Simulation summary

Formula & Symmetry & Functional & Remark & Result \\
\hline
zincblende MgSe & - & LDA & - & cell volume (8 atoms) 202.2 Å³; volume per atom 25.28 Å³ \\
Mg$_{4}$In$_{3}$Sn & Pmma & r2SCAN & - & cell volume (16 atoms) 367.5 Å³ \\
MoH & P4$_{2}$/mmc & PET-MAD-S 1.6 (machine-learned potential) & - & cell volume 37.25 Å³; number of formula units Z 2 \\
ZrCu$_{3}$ & Pmmn & r2SCAN & - & cell volume 113.5 Å³; number of formula units Z 2 \\
YRhSe & F-43m & SevenNet-0 (machine-learned potential) & - & cell volume (12 atoms) 258.2 Å³ \\
Pd$_{2}$Si & P4/nmm & r2SCAN & - & cell volume 87.86 Å³; number of atoms in the cell 6 \\
K$_{2}$ZrCu$_{2}$S$_{4}$ & C2/m & r2SCAN & - & cell volume 373.3 Å³; number of formula units Z 2; volume per atom 20.74 Å³ \\
Co$_{3}$Pt$_{2}$Cu$_{3}$ & P4mm & EAM (force field) & - & cell volume (8 atoms) 94.83 Å³ \\
HfTi2N3 & I4/mmm & PBE & - & cell volume (12 atoms) 125.2 Å³ \\
Al$_{2}$SSe$_{2}$ & Imm2 & PBEsol & doubtful: two programs disagree under PBEsol & cell volume 236.6 Å³; number of formula units Z 2 \\
La$_{2}$TiBiO$_{6}$ & P4/mmm & PBE & - & cell volume (Z = 1) 150.8 Å³ \\
LiBiTe$_{2}$ & R-3m & r2SCAN & - & cell volume (hexagonal axes) 357.5 Å³; number of formula units Z 3; volume per atom 29.79 Å³ \\
Tm$_{2}$Al$_{3}$Si$_{2}$ & C2/m & r2SCAN & - & cell volume 256.5 Å³; number of formula units Z 2; volume per atom 18.32 Å³ \\
CuGaSn & F-43m & PBEsol & - & cell volume 224.5 Å³; number of atoms in the cell 12 \\
CdAl$_{2}$Se$_{4}$ & I-42m & PBEsol & - & cell volume 349.9 Å³; number of formula units Z 2 \\
Eu2SiS4 & P21 & r2SCAN & - & cell volume 333.5 Å³; number of atoms in the cell 14 \\